KCu3S2 (P-3m1) / PBEsol / volume of the unit cell: 135.6 Å³ / number of formula units Z: 1
Ti3Ta3Al2C4 (P3m1) / MACE-MPA-0 (machine-learned potential) / volume of the unit cell (Z = 1): 153.5 Å³ / volume per atom: 12.80 Å³
Sc2F3Cl3 (P-6m2, #187) / PET-MAD-S 1.6 (machine-learned potential) / volume of the unit cell: 127.3 Å³ / number of formula units Z: 1
C16H4Cl4N4 (P-1, #2) / rVV10 / volume of the unit cell: 347.2 Å³ / number of atoms in the cell: 28
Tl4MoO5 (P21) / r2SCAN / volume of the unit cell: 489.4 Å³ / number of formula units Z: 2
Ti3Sn (Pm-3m, #221) / PBEsol / volume of the unit cell (4 atoms): 69.56 Å³ / volume per atom: 17.39 Å³
LiLa(CO3)2 (C2/c, #15) / r2SCAN+rVV10 / volume of the unit cell (40 atoms): 447.2 Å³
AgNiZn2 (P4/mmm, #123) / HSE06 / volume of the unit cell: 55.59 Å³ / number of atoms in the cell: 4
CdZnSe2 (Pmn21, #31) / PBE / volume of the unit cell: 212.9 Å³ / number of atoms in the cell: 8
NaCl-type plutonium monophosphide / r2SCAN / volume of the unit cell: 187.6 Å³ / number of formula units Z: 4
1T-germanium disulfide (P-3m1, #164) / PBE+D3(BJ) / volume of the unit cell: 57.88 Å³ / number of atoms in the cell: 3 / volume per atom: 19.29 Å³
Ni3AgAs3 (P21/m, #11) / r2SCAN+rVV10 / volume of the unit cell (70 atoms): 1021 Å³
Co3Al2 (R-3m) / PBEsol / volume of the unit cell (hexagonal axes, Z = 6): 370.2 Å³ / volume per atom: 12.34 Å³
Ba2Pt6SnGe (C2/m, #12) / r2SCAN / volume of the unit cell: 459.2 Å³ / number of formula units Z: 2
Cu2Co2N (P4/mmm) / MACE-MPA-0 (machine-learned potential) / volume of the unit cell: 53.96 Å³ / number of formula units Z: 1
LiPdInF6 (P42nm) / r2SCAN / volume of the unit cell (Z = 2): 230.8 Å³